tetragonal AgIn5Se4S4 (P-42m, No. 111) by r2SCAN+rVV10 shifted to the HSE06 gap => n∞ 2.54, electronic part of the relative permittivity (εel) 6.45, n at 589 nm 2.75, Δn (long-wavelength limit) 0.030, birefringence Δn at 589 nm 0.210, E_onset (direct absorption, α = 1/μm) 1.43 eV